{"compound": "CoRh₆Pt₂", "space_group": "C2/m, monoclinic", "method": "r²SCAN+SOC", "Co orbital magnetic moment (spin quantization axis along b) [Bohr magnetons]": 0.074}
{"compound": "Nb₅Te₄", "space_group": "I4/m, tetragonal", "method": "r2SCAN", "bulk modulus K [GPa]": 82}
{"compound": "Ni₂CuAl₃", "space_group": "P3m1, trigonal", "method": "WC", "density of states N(E) averaged over approximately E_F ± 0.2 eV [states/eV per atom]": 0.444}
{"compound": "non-crystalline (PbO)₀.₅₇₇(Bi₂O₃)₀.₁₉₄(SiO₂)₀.₂₂₉", "method": "r²SCAN+rVV10", "remark": "a learned potential made the glass; the cells have voids", "high-frequency dielectric constant": 4.41, "static dielectric constant ε_0": 20.4}
{"compound": "Be₃Zn₂Se₅", "space_group": "R3m, rhombohedral", "method": "PBEsol", "formation energy from the elements [eV per atom]": -0.71}
{"compound": "SrMg₆Al₂", "space_group": "P4/mmm, tetragonal", "method": "r2SCAN", "bulk modulus K [GPa]": 40}
{"compound": "Er₃As₂Te", "space_group": "P-3m1, trigonal", "method": "r²SCAN+rVV10", "formation energy from the elements [eV per atom]": -1.78}
{"compound": "Sr₃Ta₆Si₄O₂₆", "space_group": "P-62m, hexagonal", "system": "Si-on-Ta antisite defect", "method": "r²SCAN with HSE06 band edges", "remark": "further charges may be stable", "number of unpaired spins in charge state 0": 1, "number of unpaired spins in charge state -1": 0.00}
{"compound": "Ag₂Ir₃O₈", "space_group": "C2/m, monoclinic", "method": "r2SCAN", "zz component of the Ag electric-field-gradient tensor in its principal axis system [×10²¹ V/m²]": -4.87, "EFG asymmetry parameter η at the Ag site": 0.33}
{"compound": "Au₃In/InAlP₂(001) Schottky junction", "method": "r2SCAN", "γ_int [J/m2]": 0.34}
{"compound": "TaCl5", "space_group": "C2/m", "method": "LDA", "cell parameter a [Å]": 17.790, "lattice parameter b [Å]": 17.301, "unit-cell parameter c [Å]": 5.606, "β [°]": 90.44}
{"compound": "NaZnAs", "space_group": "P4/nmm, tetragonal", "method": "r2SCAN", "upper limit of the phonon spectrum [1/cm]": 241, "highest zone-center longitudinal optical phonon frequency [1/cm]": 237, "phonon band centre [1/cm]": 140, "Debye temp. (from avg. phonon frequency) [K]": 268, "largest gap in the vibrational density of states (VDOS) [1/cm]": 0, "zero-point energy [meV atom⁻¹]": 26.0}
{"compound": "ordered Ga₀.₅Al₀.₅P₀.₂₅Sb₀.₇₅", "space_group": "Pmm2, orthorhombic", "system": "using the Ga₂Al₂PAs₃ cell parameters", "method": "HSE06", "calculated lowest direct band-gap energy E_dir [eV]": 0.803}
{"compound": "LaSbO4", "space_group": "I41/a", "method": "r²SCAN+D3(BJ)-ATM", "frequency of the lowest Γ-point optical mode (negative values denote imaginary frequencies) [1/cm]": 84.52, "orientationally averaged electronic relative permittivity ε_r,∞": 4.040, "direction-averaged n(0)": 2.010, "birefringence (n_e − n_o)": -0.020}
{"compound": "Zn₃W₃O₈", "space_group": "R-3m, rhombohedral", "method": "r2SCAN", "bulk modulus K [GPa]": 211}
{"compound": "CaCuSe4O10", "space_group": "P-1", "method": "r²SCAN+U+rVV10", "density ρ [g/cc]": 4.11, "energy above the convex hull of competing phases [meV atom⁻¹]": 38}
{"compound": "Nb₂Ni₃Ge", "space_group": "P6₃/mmc, hexagonal", "method": "r2SCAN", "Ge 4p PDOS per atom integrated over occupied states": 3.2, "band center ε_4p − E_F of occupied Ge states [eV]": -4.30}
{"compound": "ScIrPdAl", "space_group": "F-43m, cubic", "method": "r2SCAN", "Ir–Al nearest-neighbor distance [Å]": 2.72, "Sc–Ir nearest-neighbor distance [Å]": 2.72, "Sc–Pd nearest-neighbor distance [Å]": 2.72}
{"compound": "WSeTe", "space_group": "C2/m", "system": "sheet, 1 layer", "method": "r²SCAN+D3(BJ)", "cleavage energy E_cl [J/m2]": 0.41}
{"compound": "CaUSi4", "space_group": "Pmma", "system": "2 + 2 superlattice", "method": "PBEsol", "remark": "not the ground state", "volume per atom [Å^3/atom]": 18.2}
{"compound": "CsNbN₂", "space_group": "Fd-3m, cubic", "system": "electrons in the conduction band", "method": "HSE06+SOC", "Seebeck coefficient α for a doping density of 1e+18/cm³ at 900 K [μV/K]": -610, "Seebeck coefficient α for a doping density of 1e+19/cm³ at 900 K [μV/K]": -414, "Seebeck coefficient α for a doping density of 1e+20/cm³ at 900 K [μV/K]": -229, "Seebeck coefficient α for a doping density of 1e+21/cm³ at 900 K [μV/K]": -114}
{"compound": "ordered Ba₀.₅Ca₁.₅WO₃F₄", "space_group": "P1, triclinic", "method": "PET-OMAD-S (machine-learned potential)", "volume per atom [Å^3/atom]": 14.3}
{"compound": "Mg₁₃Ir", "space_group": "C2/m, monoclinic", "method": "r2SCAN", "mean Bader charge on magnesium atoms [e]": 0.67, "mean Bader charge on iridium atoms [e]": -7.88}
{"compound": "Sr2ZnP2", "space_group": "Ibam", "system": "P on Zn's site, in the growth that favours it most", "method": "r²SCAN+rVV10 with HSE06 band edges", "remark": "further charges may be stable", "ΔE_f(q = +3) with the Fermi energy at the VBM [eV]": 0.72, "ΔE_f(q = +2) with the Fermi energy at the VBM [eV]": 1.03, "ΔE_f(q = +1) with the Fermi energy at the VBM [eV]": 1.26, "ΔE_f(q = 0) with the Fermi energy at the VBM [eV]": 2.00, "ΔE_f(q = -1) with the Fermi energy at the VBM [eV]": 2.85}
{"compound": "In₂GaAsBi₂", "space_group": "I-4m2, tetragonal", "system": "using the In₂GaAsSb₂ cell parameters", "method": "HSE06", "frequency of the lowest Γ-point optical mode (negative values denote imaginary frequencies) [1/cm]": 26.55}
{"compound": "Ba(SCN)2", "space_group": "C2/c", "method": "r2SCAN", "root-mean-square displacement of Ba along one axis at 0 K [Å]": 0.044, "root-mean-square displacement of C along one axis at 0 K [Å]": 0.071, "root-mean-square displacement of N along one axis at 0 K [Å]": 0.080, "root-mean-square displacement of S along one axis at 0 K [Å]": 0.079}
{"compound": "Cm₂Se₂S", "space_group": "Cmcm, orthorhombic", "method": "r²SCAN+rVV10", "total magnetization [μB per formula unit]": 0.00}
{"compound": "C₁₈H₁₅CrNO₃", "space_group": "P-1, triclinic", "system": "Cl at the O position, Wyckoff position 2i (0.41, 0.1, 0.03), chemical potentials set by the decomposition products", "method": "r²SCAN+rVV10 with HSE06 band edges", "ΔE_f(q = +1) with the Fermi energy at the VBM [eV]": 2.33, "ΔE_f(q = 0) with the Fermi energy at the VBM [eV]": 3.84, "ΔE_f(q = -1) with the Fermi energy at the VBM [eV]": 7.25}
{"compound": "Ti2PtTe6", "space_group": "C2/m", "system": "at 6 GPa", "method": "r²SCAN+D3(BJ)", "volume per atom [Å^3/atom]": 24.5}
{"compound": "chalcopyrite CuGaSe2", "space_group": "I-42d", "system": "F on Se's site", "method": "HSE06", "remark": "further charges may be stable", "(+1/-1) transition level above the valence band [eV]": 1.20, "(+1/-1) transition level below the conduction band [eV]": 0.22}
{"compound": "BiF5", "space_group": "I4/m", "system": "(110) surface, ending in F over F and BiF", "method": "r²SCAN+rVV10", "outward displacement of the outermost F atoms relative to the slab centre [Å]": -0.01}
{"compound": "Cu(C₂SO₄F₃)₂·4H₂O", "space_group": "P-1, triclinic", "method": "r²SCAN+rVV10", "energy above hull (E_hull) [meV atom⁻¹]": 184, "atomisation energy per atom [eV per atom]": 4.23, "density ρ [g/cc]": 2.36}